Simulation summary

HSE06+SOC predicts that n-type carriers in C14 HfAl₂ has a thermoelectric power (TEP) at 900 K with doping of 1e+21 per cubic centimetre of -34 μV/K.